| Crystal | Symmetry | Method | ρ (I ∥ a) at room temperature [μΩ-cm] | c-axis resistivity at room temperature [μΩ-cm] |
|---|---|---|---|---|
| MgNb3S6 | #182 | DFT-r2SCAN | 63 | 170 |
| YMg2ZrAu4 | #123 | DFT-r2SCAN | 27 | 23 |
| NdCuSi | #194 | DFT-r2SCAN | 34 | 160 |
| Pt5TlSi | P4/mmm | PBEsol + SOC | 23 | 43 |